DFT results

orthorhombic CsCuZrTeSe2 (space group Cmcm, no. 63) by r²SCAN+rVV10 => unit cell volume 697.2 Å³, number of atoms in the cell 24
LaOBr (space group P4/nmm) by r2SCAN => unit cell volume 131.3 Å³, number of formula units Z 2, volume per atom 21.88 Å³
monoclinic TiIrO4 (space group Pc, no. 7) by r2SCAN => unit cell volume 127.1 Å³, number of atoms in the cell 12
tetragonal In4C2SSe (space group I-4, no. 82) by PBEsol => unit cell volume 337.3 Å³, number of formula units Z 2
monoclinic Ba7PbBe4Ti7O26 (space group Cm, no. 8) by r2SCAN => unit cell volume 1109 Å³, number of atoms in the cell 90
delafossite ScCuO2 (space group R-3m) by PBEsol => unit cell volume (hexagonal axes, 12 atoms) 151.3 Å³
orthorhombic Ta3Ag2 (space group Fmmm, no. 69) by r2SCAN => unit cell volume (Z = 4) 350.7 Å³
orthorhombic Ta2Ru5Rh (space group Amm2, no. 38) by HSEsol => unit cell volume (16 atoms) 224.8 Å³, volume per atom 14.05 Å³
cubic ordered Cs0.75Li0.25Au (space group I-43m, no. 217) by PBE => unit cell volume 645.0 Å³, number of atoms in the cell 16
monoclinic Sc2NiGe6 (space group C2/m, no. 12) by BEEF-vdW => unit cell volume 649.8 Å³, number of atoms in the cell 36
NiO2 (space group I4/m) by PET-MAD-S 1.6 (machine-learned potential) => unit cell volume (24 atoms) 248.0 Å³
Mg14SnSe16 (space group I4/mmm) by r²SCAN+rVV10 => unit cell volume 1310 Å³, number of atoms in the cell 62, volume per atom 21.13 Å³
Cu6Ru6NbIr3 (space group P3m1) by PBEsol => unit cell volume 210.3 Å³, number of atoms in the cell 16
monoclinic CuAlS2 (space group Cm, no. 8) by PBEsol => unit cell volume 145.8 Å³, number of formula units Z 2
rhombohedral CaCu4As2 (space group R-3m, no. 166) by r2SCAN => unit cell volume (hexagonal axes) 331.4 Å³, number of formula units Z 3
Cs4Mo3O10(OH)2 (space group P1) by r2SCAN => unit cell volume 422.3 Å³, number of atoms in the cell 21
CdS (space group R3m) by SG4 => unit cell volume (hexagonal axes, Z = 9) 446.7 Å³
trigonal TlInS (space group P31m, no. 157) by r²SCAN+rVV10 => unit cell volume 242.7 Å³, number of atoms in the cell 9, volume per atom 26.97 Å³
WSeTe (space group P-6m2) by PBE+D3(BJ) => unit cell volume (Z = 2) 131.8 Å³
L21 Ni2ZrSn by revPBE => unit cell volume 256.2 Å³, number of formula units Z 4, volume per atom 16.01 Å³
Sr32TaV7N32 (space group P1) by r2SCAN => unit cell volume 1351 Å³, number of formula units Z 1
monoclinic Nb6Mo3Ru (space group P21/m, no. 11) by r2SCAN => unit cell volume 334.6 Å³, number of atoms in the cell 20
NaLuSe2 (space group R-3m) by HSE06 => unit cell volume (hexagonal axes) 298.0 Å³, number of atoms in the cell 12, volume per atom 24.84 Å³
tetragonal BaP2 (space group I41/amd, no. 141) by HSE06 => unit cell volume (12 atoms) 297.0 Å³
cubic TiPd7 (space group Fm-3m, no. 225) by r²SCAN+SOC => unit cell volume 475.9 Å³, number of atoms in the cell 32
rhombohedral Pb4ZnSe3Te2 (space group R-3m, no. 166) by GFN1-xTB (tight binding) => unit cell volume (hexagonal axes) 802.7 Å³, number of atoms in the cell 30
tetragonal LaCu2InGe (space group P4/nmm, no. 129) by r2SCAN => unit cell volume (10 atoms) 195.7 Å³
K2HgTiO4 (space group Pnma) by HSE06+D3 => unit cell volume 526.1 Å³, number of atoms in the cell 32, volume per atom 16.44 Å³
rhombohedral CaGd2Cu13Tl2 (space group R-3m, no. 166) by PBE+U => unit cell volume (hexagonal axes) 879.7 Å³, number of formula units Z 3, volume per atom 16.29 Å³
monoclinic In3AsS6 (space group Cm, no. 8) by r²SCAN+rVV10 => unit cell volume 1372 Å³, number of atoms in the cell 60, volume per atom 22.86 Å³
cubic perovskite BaTiO3 by PBE => unit cell volume 65.60 Å³, number of formula units Z 1, volume per atom 13.12 Å³
trigonal La2PtGeI2 (space group P3m1, no. 156) by r²SCAN+D4 => unit cell volume (6 atoms) 196.1 Å³